DFT results

Within PBEsol, rhombohedral Cu3Pd2NiP6 (R-3) is found to have a mean density of states in a window of roughly ±0.4 eV centred on E_F of 0.401 states/eV per atom, a Voigt–Reuss–Hill shear modulus of 31.04 GPa, an E_Hill of 86.72 GPa, an ω_max(Γ) of the simulation cell of 340.6 1/cm, a formation energy referenced to the P-3m1 phases of NiCuP2 and PdCuP2 of 17.94 meV atom⁻¹ and a Poisson's ratio (Voigt–Reuss–Hill average) of 0.397.
Within HSE06, monoclinic NaAlPO4F (C2/c) is found to have an ε_inf of 2.44, a RI of 1.56, a birefringence Δn of 0.024, a normal-incidence reflectivity from ε_∞ of 0.048 and an α_el of 6.33 Å³ per formula unit.
Holes in hexagonal YScO3 (yttrium scandate) (P63cm) was studied in HSE06 + SOC, where its Seebeck coefficient (1e+18 cm⁻³ doping, 900 K) equals 814 uV/K, its Seebeck coefficient (1e+19 cm⁻³ doping, 900 K) equals 616 uV/K, its Seebeck coefficient (1e+20 cm⁻³ doping, 900 K) equals 418 uV/K and its Seebeck coefficient (1e+21 cm⁻³ doping, 900 K) equals 224 uV/K.
Within r2SCAN, Ni8GeSi7 (P-1) is found to have an average volume of nickel atoms by Bader partitioning of 12.0 Å³, an average volume of germanium atoms by Bader partitioning of 13.7 Å³ and an average volume of silicon atoms by Bader partitioning of 11.9 Å³.